We ran r²SCAN + spin-orbit coupling on holes in orthorhombic Sb₂Se₃ (remark: The undoped crystal's own electrons and holes change the coefficient by 10 μV/K or more up to 10¹⁸ per cm³ at 900 K, and the second set's often at heavier doping and lower temperature too. Those values hang on the gap, and on giving electrons and holes the same relaxation time. r2SCAN usually makes a gap too narrow. HSE06 gives these bands a gap of 1.31 eV) and found that its thermopower S with 1e+18 carriers/cm³ at 600 K is 654 μV/K, its thermopower S with 1e+19 carriers/cm³ at 600 K is 456 μV/K, its thermopower S with 1e+20 carriers/cm³ at 600 K is 259 μV/K and its thermopower S with 1e+21 carriers/cm³ at 600 K is 95 μV/K.

When electrons in ordered Mg₀.₈Cd₀.₂Se [P3m1] is calculated with HSE06 + spin-orbit coupling, the thermopower S with 1e+18 carriers/cm³ at 600 K is -380 μV/K, the thermopower S with 1e+19 carriers/cm³ at 600 K is -185 μV/K and the thermopower S with 1e+20 carriers/cm³ at 600 K is -39 μV/K.

We ran r²SCAN + spin-orbit coupling on electrons in Hf₂ZrGeO₈ [I4̄2m] and found that its thermopower S with 1e+18 carriers/cm³ at 600 K is -805 μV/K, its thermopower S with 1e+19 carriers/cm³ at 600 K is -606 μV/K, its thermopower S with 1e+20 carriers/cm³ at 600 K is -408 μV/K and its thermopower S with 1e+21 carriers/cm³ at 600 K is -209 μV/K.

When electrons in SrNb₂O₆ [Pbam] is calculated with r²SCAN + spin-orbit coupling, the thermopower S with 1e+18 carriers/cm³ at 600 K is -599 μV/K, the thermopower S with 1e+19 carriers/cm³ at 600 K is -401 μV/K, the thermopower S with 1e+20 carriers/cm³ at 600 K is -212 μV/K and the thermopower S with 1e+21 carriers/cm³ at 600 K is -67 μV/K.

We ran HSE06 + spin-orbit coupling on electrons in Ag₆TaVS₈ [P4̄m2] and found that its thermopower S with 1e+18 carriers/cm³ at 600 K is -756 μV/K, its thermopower S with 1e+19 carriers/cm³ at 600 K is -557 μV/K, its thermopower S with 1e+20 carriers/cm³ at 600 K is -358 μV/K and its thermopower S with 1e+21 carriers/cm³ at 600 K is -155 μV/K.

When electrons in Th₂Re₂Si₂C [C2/m] is calculated with HSE06 + spin-orbit coupling, the thermopower S with 1e+18 carriers/cm³ at 600 K is -17 μV/K, the thermopower S with 1e+19 carriers/cm³ at 600 K is -18 μV/K, the thermopower S with 1e+20 carriers/cm³ at 600 K is -23 μV/K and the thermopower S with 1e+21 carriers/cm³ at 600 K is -45 μV/K.

When holes in BaBiNbO₆ [P3̄1c] is calculated with r²SCAN + spin-orbit coupling (remark: The holes are so heavy that they may hop rather than move in bands, which the calculation assumes), the thermopower S with 1e+18 carriers/cm³ at 600 K is 889 μV/K, the thermopower S with 1e+19 carriers/cm³ at 600 K is 691 μV/K, the thermopower S with 1e+20 carriers/cm³ at 600 K is 492 μV/K and the thermopower S with 1e+21 carriers/cm³ at 600 K is 295 μV/K.

We ran r²SCAN + spin-orbit coupling on electrons in Ba₂Sn₃O₈ [C2/m] and found that its thermopower S with 1e+18 carriers/cm³ at 600 K is -461 μV/K, its thermopower S with 1e+19 carriers/cm³ at 600 K is -267 μV/K and its thermopower S with 1e+20 carriers/cm³ at 600 K is -102 μV/K.

We ran r²SCAN + spin-orbit coupling on holes in SrNiC2 [Amm2] (remark: The undoped crystal's own electrons and holes change the coefficient by 10 μV/K or more up to 10¹⁹ per cm³ at 300 K, up to 10²⁰ at 600 K and up to 10²¹ at 900 K, and the second set's often at heavier doping and lower temperature too. Those values, of which some even have their sign reversed, hang on the gap, and on giving electrons and holes the same relaxation time. r2SCAN usually makes a gap too narrow. HSE06 gives these bands a gap of 0.51 eV) and found that its thermopower S with 1e+18 carriers/cm³ at 600 K is -39 μV/K, its thermopower S with 1e+19 carriers/cm³ at 600 K is -17 μV/K, its thermopower S with 1e+20 carriers/cm³ at 600 K is 144 μV/K and its thermopower S with 1e+21 carriers/cm³ at 600 K is 123 μV/K.

When electrons in half-Heusler TaCoSn is calculated with r²SCAN + spin-orbit coupling (remark: The undoped crystal's own electrons and holes change the coefficient by 10 μV/K or more up to 10¹⁸ per cm³ at 900 K, and the second set's often at heavier doping and lower temperature too. Those values hang on the gap, and on giving electrons and holes the same relaxation time. HSE06 gives these bands a gap of 1.44 eV), the thermopower S with 1e+18 carriers/cm³ at 600 K is -700 μV/K, the thermopower S with 1e+19 carriers/cm³ at 600 K is -502 μV/K, the thermopower S with 1e+20 carriers/cm³ at 600 K is -307 μV/K and the thermopower S with 1e+21 carriers/cm³ at 600 K is -135 μV/K.

We ran HSE06 + spin-orbit coupling on holes in ZnScF₅ [C2/c] and found that its thermopower S with 1e+18 carriers/cm³ at 600 K is 745 μV/K, its thermopower S with 1e+19 carriers/cm³ at 600 K is 547 μV/K, its thermopower S with 1e+20 carriers/cm³ at 600 K is 350 μV/K and its thermopower S with 1e+21 carriers/cm³ at 600 K is 163 μV/K.

We ran HSE06 on electrons in KNdTe₂ [R3̄m] and found that its thermopower S with 1e+18 carriers/cm³ at 600 K is -614 μV/K, its thermopower S with 1e+19 carriers/cm³ at 600 K is -416 μV/K, its thermopower S with 1e+20 carriers/cm³ at 600 K is -226 μV/K and its thermopower S with 1e+21 carriers/cm³ at 600 K is -80 μV/K.

We ran r²SCAN + spin-orbit coupling on electrons in LaY₃(BO₃)₄ [R32] (remark: The electrons are so heavy that they may hop rather than move in bands, which the calculation assumes) and found that its thermopower S with 1e+18 carriers/cm³ at 600 K is -808 μV/K, its thermopower S with 1e+19 carriers/cm³ at 600 K is -609 μV/K, its thermopower S with 1e+20 carriers/cm³ at 600 K is -411 μV/K and its thermopower S with 1e+21 carriers/cm³ at 600 K is -210 μV/K.

We ran HSE06 + spin-orbit coupling on holes in KHTeOF₄ [P2₁] (remark: The holes are so heavy that they may hop rather than move in bands, which the calculation assumes) and found that its thermopower S with 1e+18 carriers/cm³ at 600 K is 836 μV/K, its thermopower S with 1e+19 carriers/cm³ at 600 K is 638 μV/K, its thermopower S with 1e+20 carriers/cm³ at 600 K is 439 μV/K and its thermopower S with 1e+21 carriers/cm³ at 600 K is 238 μV/K.

When holes in SrCuScSe3 [P21/m] is calculated with r²SCAN + spin-orbit coupling (remark: The undoped crystal's own electrons and holes change the coefficient by 10 μV/K or more up to 10¹⁸ per cm³ at 600 K and up to 10¹⁹ at 900 K, and the second set's often at heavier doping and lower temperature too. Those values, of which some even have their sign reversed, hang on the gap, and on giving electrons and holes the same relaxation time. r2SCAN usually makes a gap too narrow. HSE06 gives these bands a gap of 1.27 eV), the thermopower S with 1e+18 carriers/cm³ at 600 K is 463 μV/K, the thermopower S with 1e+19 carriers/cm³ at 600 K is 441 μV/K, the thermopower S with 1e+20 carriers/cm³ at 600 K is 247 μV/K and the thermopower S with 1e+21 carriers/cm³ at 600 K is 56 μV/K.

We ran HSE06 + spin-orbit coupling on electrons in Cu2HgSnTe3S [Cm] and found that its thermopower S with 1e+18 carriers/cm³ at 600 K is -230 μV/K, its thermopower S with 1e+19 carriers/cm³ at 600 K is -200 μV/K and its thermopower S with 1e+20 carriers/cm³ at 600 K is -78 μV/K.

When holes in HfZrO4 [P21/c] is calculated with HSE06 + spin-orbit coupling, the thermopower S with 1e+18 carriers/cm³ at 600 K is 664 μV/K, the thermopower S with 1e+19 carriers/cm³ at 600 K is 466 μV/K, the thermopower S with 1e+20 carriers/cm³ at 600 K is 271 μV/K and the thermopower S with 1e+21 carriers/cm³ at 600 K is 104 μV/K.

When holes in Ba3Y4O9 [R32] is calculated with HSE06 + spin-orbit coupling (remark: The holes are so heavy that they may hop rather than move in bands, which the calculation assumes), the thermopower S with 1e+18 carriers/cm³ at 600 K is 821 μV/K, the thermopower S with 1e+19 carriers/cm³ at 600 K is 623 μV/K, the thermopower S with 1e+20 carriers/cm³ at 600 K is 425 μV/K and the thermopower S with 1e+21 carriers/cm³ at 600 K is 233 μV/K.

We ran r²SCAN + spin-orbit coupling on electrons in KPrTe2 [R-3m] and found that its thermopower S with 1e+18 carriers/cm³ at 600 K is -619 μV/K, its thermopower S with 1e+19 carriers/cm³ at 600 K is -422 μV/K, its thermopower S with 1e+20 carriers/cm³ at 600 K is -230 μV/K and its thermopower S with 1e+21 carriers/cm³ at 600 K is -83 μV/K.

When holes in Ag2HgGeTe4 [I-4] is calculated with HSE06 + spin-orbit coupling, the thermopower S with 1e+18 carriers/cm³ at 600 K is 276 μV/K, the thermopower S with 1e+19 carriers/cm³ at 600 K is 336 μV/K, the thermopower S with 1e+20 carriers/cm³ at 600 K is 162 μV/K and the thermopower S with 1e+21 carriers/cm³ at 600 K is 58 μV/K.

When holes in CaO₂ [Pna2₁] is calculated with r²SCAN + spin-orbit coupling (remark: The holes are so heavy that they may hop rather than move in bands, which the calculation assumes), the thermopower S with 1e+18 carriers/cm³ at 600 K is 863 μV/K, the thermopower S with 1e+19 carriers/cm³ at 600 K is 664 μV/K, the thermopower S with 1e+20 carriers/cm³ at 600 K is 466 μV/K and the thermopower S with 1e+21 carriers/cm³ at 600 K is 269 μV/K.

When holes in KCa(CO₃)F [P6̄m2] is calculated with HSE06 + spin-orbit coupling, the thermopower S with 1e+18 carriers/cm³ at 600 K is 703 μV/K, the thermopower S with 1e+19 carriers/cm³ at 600 K is 505 μV/K, the thermopower S with 1e+20 carriers/cm³ at 600 K is 306 μV/K and the thermopower S with 1e+21 carriers/cm³ at 600 K is 113 μV/K.

We ran HSE06 + spin-orbit coupling on electrons in AlSiCN [P3m1] and found that its thermopower S with 1e+18 carriers/cm³ at 600 K is -643 μV/K, its thermopower S with 1e+19 carriers/cm³ at 600 K is -446 μV/K, its thermopower S with 1e+20 carriers/cm³ at 600 K is -259 μV/K and its thermopower S with 1e+21 carriers/cm³ at 600 K is -102 μV/K.

We ran HSE06 + spin-orbit coupling on holes in SiP₂Se₆ [R3] and found that its thermopower S with 1e+18 carriers/cm³ at 600 K is 779 μV/K, its thermopower S with 1e+19 carriers/cm³ at 600 K is 581 μV/K, its thermopower S with 1e+20 carriers/cm³ at 600 K is 383 μV/K and its thermopower S with 1e+21 carriers/cm³ at 600 K is 188 μV/K.

We ran HSE06 + spin-orbit coupling on holes in PbZr3O4F6 [Fm-3m] and found that its thermopower S with 1e+18 carriers/cm³ at 600 K is 552 μV/K, its thermopower S with 1e+19 carriers/cm³ at 600 K is 355 μV/K, its thermopower S with 1e+20 carriers/cm³ at 600 K is 169 μV/K and its thermopower S with 1e+21 carriers/cm³ at 600 K is 50 μV/K.

We ran r²SCAN + spin-orbit coupling on holes in Ag3PTe4 [Pmn21] (remark: The undoped crystal's own electrons and holes change the coefficient by 10 μV/K or more up to 10¹⁸ per cm³ at 300 K, up to 10¹⁹ at 600 K and up to 10²⁰ at 900 K, and the second set's often at heavier doping and lower temperature too. Those values hang on the gap, and on giving electrons and holes the same relaxation time. r2SCAN usually makes a gap too narrow. HSE06 gives these bands a gap of 0.52 eV) and found that its thermopower S with 1e+18 carriers/cm³ at 600 K is 9 μV/K, its thermopower S with 1e+19 carriers/cm³ at 600 K is 146 μV/K, its thermopower S with 1e+20 carriers/cm³ at 600 K is 138 μV/K and its thermopower S with 1e+21 carriers/cm³ at 600 K is 81 μV/K.

We ran r²SCAN + spin-orbit coupling on electrons in ordered Ba₀.₅Sr₀.₅As₃ [Cm] (remark: The undoped crystal's own electrons and holes change the coefficient by 10 μV/K or more up to 10²⁰ per cm³ at 300 K, up to 10²⁰ at 600 K and up to 10²⁰ at 900 K, and the second set's often at heavier doping and lower temperature too. Those values, of which some even have their sign reversed, hang on the overlap, and on giving electrons and holes the same relaxation time. r2SCAN can close a real gap. HSE06 gives these bands a gap of 0.03 eV) and found that its thermopower S with 1e+18 carriers/cm³ at 600 K is 2 μV/K, its thermopower S with 1e+19 carriers/cm³ at 600 K is 0 μV/K, its thermopower S with 1e+20 carriers/cm³ at 600 K is -28 μV/K and its thermopower S with 1e+21 carriers/cm³ at 600 K is -70 μV/K.

We ran r²SCAN + spin-orbit coupling on holes in PdSi₃P₂ [P1] (remark: The undoped crystal's own electrons and holes change the coefficient by 10 μV/K or more up to 10¹⁸ per cm³ at 300 K, up to 10¹⁹ at 600 K and up to 10²⁰ at 900 K, and the second set's often at heavier doping and lower temperature too. Those values, of which some even have their sign reversed, hang on the gap, and on giving electrons and holes the same relaxation time. r2SCAN usually makes a gap too narrow. HSE06 gives these bands a gap of 0.35 eV) and found that its thermopower S with 1e+18 carriers/cm³ at 600 K is -1 μV/K, its thermopower S with 1e+19 carriers/cm³ at 600 K is 114 μV/K, its thermopower S with 1e+20 carriers/cm³ at 600 K is 199 μV/K and its thermopower S with 1e+21 carriers/cm³ at 600 K is 81 μV/K.

We ran r²SCAN + spin-orbit coupling on electrons in YAgSe₂ [P2₁2₁2₁] and found that its thermopower S with 1e+18 carriers/cm³ at 600 K is -654 μV/K, its thermopower S with 1e+19 carriers/cm³ at 600 K is -456 μV/K, its thermopower S with 1e+20 carriers/cm³ at 600 K is -261 μV/K and its thermopower S with 1e+21 carriers/cm³ at 600 K is -99 μV/K.

We ran r²SCAN + spin-orbit coupling on holes in LaBiF6 [Amm2] and found that its thermopower S with 1e+18 carriers/cm³ at 600 K is 782 μV/K, its thermopower S with 1e+19 carriers/cm³ at 600 K is 583 μV/K, its thermopower S with 1e+20 carriers/cm³ at 600 K is 385 μV/K and its thermopower S with 1e+21 carriers/cm³ at 600 K is 188 μV/K.

We ran r²SCAN + spin-orbit coupling on electrons in Ga₂SnO₄ [Ama2] and found that its thermopower S with 1e+18 carriers/cm³ at 600 K is -697 μV/K, its thermopower S with 1e+19 carriers/cm³ at 600 K is -499 μV/K, its thermopower S with 1e+20 carriers/cm³ at 600 K is -305 μV/K and its thermopower S with 1e+21 carriers/cm³ at 600 K is -129 μV/K.

We ran r²SCAN + spin-orbit coupling on holes in Nb2C [P-3m1] (remark: The undoped crystal's own electrons and holes change the coefficient by 10 μV/K or more up to 10²¹ per cm³ at 300 K, up to 10²¹ at 600 K and up to 10²¹ at 900 K, and the second set's often at heavier doping and lower temperature too. Those values, of which some even have their sign reversed, hang on the overlap, and on giving electrons and holes the same relaxation time. r2SCAN can close a real gap. HSE06 gives these bands no gap) and found that its thermopower S with 1e+18 carriers/cm³ at 600 K is -37 μV/K, its thermopower S with 1e+19 carriers/cm³ at 600 K is -37 μV/K, its thermopower S with 1e+20 carriers/cm³ at 600 K is -37 μV/K and its thermopower S with 1e+21 carriers/cm³ at 600 K is -26 μV/K.